1. (105)-oriented Al2Re10W3V5 surface (space group I4/mmm, No. 139): r2SCAN surface energy 3.8 J/m2
2. Sn2SrSe3 (space group Pmc21, No. 26): r2SCAN+rVV10 energy above hull 108 meV/atom, cohesive energy 3.84 eV/atom, density 5.53 g/cm³, formation energy with spin-orbit coupling -1.000 eV/atom